Computed values

At the HSE06 level, MgZnPb6S6Se2 (space group Imm2, No. 44) shows a volume of the unit cell of 804.3 Å³ and a number of formula units Z of 2.
According to rev-vdW-DF2, SnO2 (space group P6422) has a volume of the unit cell (9 atoms) of 207.1 Å³.
At the LDA level, Laves phase CsBi2 shows a volume of the unit cell (24 atoms) of 876.6 Å³.
At the r²SCAN level, Ca4RuZn (space group C2/c, No. 15) shows a volume of the unit cell (Z = 4) of 702.0 Å³ and a volume per atom of 29.25 Å³.
At the PET-MAD-S 1.6 (machine-learned potential) level, B2AsP (space group Cm) shows a volume of the unit cell (Z = 4) of 202.5 Å³.
According to PBE+D3(BJ), MoReTe4 (space group Cm, No. 8) has a volume of the unit cell (12 atoms) of 291.0 Å³ and a volume per atom of 24.25 Å³.
At the r²SCAN level, ZrTiTaB6 (space group P6mm, No. 183) shows a volume of the unit cell of 83.52 Å³ and a number of formula units Z of 1.
According to PBEsol, SnSi7C2 (space group Imm2, No. 44) has a volume of the unit cell (20 atoms) of 303.3 Å³.
According to PBE, W3Au (space group Fm-3m, No. 225) has a volume of the unit cell (16 atoms) of 265.2 Å³.
According to r²SCAN, Na4Zr2Se3S3 (space group Cm, No. 8) has a volume of the unit cell (24 atoms) of 567.3 Å³.
According to r²SCAN, TaRu5 (space group P4/mmm) has a volume of the unit cell (Z = 1) of 85.74 Å³ and a volume per atom of 14.29 Å³.
According to r²SCAN, Zr4C3 (space group Pm-3m, No. 221) has a volume of the unit cell (7 atoms) of 103.5 Å³.
At the r2SCAN+rVV10 level, Sn2Nb2O5 (space group Immm) shows a volume of the unit cell (18 atoms) of 346.0 Å³.
At the r²SCAN level, BaZnBe2O4 (space group P-62c, No. 190) shows a volume of the unit cell (16 atoms) of 193.4 Å³.
According to r2SCAN+rVV10, Ca3In2As4 (space group Pnnm) has a volume of the unit cell (18 atoms) of 458.6 Å³ and a volume per atom of 25.48 Å³.
According to SevenNet-0 (machine-learned potential), cubic strontium hafnate (space group Pm-3m, No. 221) has a volume of the unit cell (Z = 1) of 71.02 Å³.
At the r2SCAN-L level, Tl4Nb2S11 (space group P-1, No. 2) shows a volume of the unit cell of 914.9 Å³ and a number of atoms in the cell of 34.
According to r²SCAN, RbGeF3 (space group Pna21, No. 33) has a volume of the unit cell of 391.0 Å³, a number of atoms in the cell of 20 and a volume per atom of 19.55 Å³.
At the N12 level, Co4Al4SiGe (space group C2/m, No. 12) shows a volume of the unit cell of 255.9 Å³ and a number of formula units Z of 2.
At the PBEsol level, Cd6SSe2Te3 (space group C2/m) shows a volume of the unit cell (Z = 2) of 582.8 Å³ and a volume per atom of 24.28 Å³.
According to GFN1-xTB (tight binding), BAl4P4As (space group I-4, No. 82) has a volume of the unit cell (Z = 2) of 384.8 Å³.
According to PBEsol, NiAu6 (space group R-3m) has a volume of the unit cell (hexagonal axes, Z = 3) of 339.6 Å³.
At the r²SCAN level, magnesium metasilicate perovskite shows a volume of the unit cell (Z = 4) of 162.4 Å³.
According to PBEsol, Co4NiSi10 (space group I4/mmm, No. 139) has a volume of the unit cell of 376.6 Å³, a number of formula units Z of 2 and a volume per atom of 12.55 Å³.
At the r²SCAN level, Mn2Co (space group I4/mmm, No. 139) shows a volume of the unit cell (6 atoms) of 75.30 Å³.
According to PBEsol, Ge2Sc2SeTe4 (space group Cm) has a volume of the unit cell of 486.8 Å³ and a number of formula units Z of 2.
According to r2SCAN+rVV10, RbAuI3 (space group C2/m, No. 12) has a volume of the unit cell of 795.0 Å³ and a number of atoms in the cell of 20.
At the r²SCAN level, SrCaS2 (space group I41/amd) shows a volume of the unit cell of 406.4 Å³, a number of atoms in the cell of 16 and a volume per atom of 25.40 Å³.
According to r²SCAN, IrPb (space group P63/mmc, No. 194) has a volume of the unit cell of 84.06 Å³, a number of formula units Z of 2 and a volume per atom of 21.02 Å³.
According to MACE-MPA-0 (machine-learned potential), Ti3CoIr2Rh3Al3 (space group Imm2) (remark: doubtful: it relaxed to a cell whose proportions differ from the given one's by over 8%) has a volume of the unit cell (24 atoms) of 336.1 Å³.
At the r2SCAN+U level, NiGa3V4O16 (space group P-1, No. 2) shows a volume of the unit cell (24 atoms) of 273.1 Å³.
According to r2SCAN+rVV10, LiVMo3O12 (space group P1, No. 1) has a volume of the unit cell (17 atoms) of 197.0 Å³ and a volume per atom of 11.59 Å³.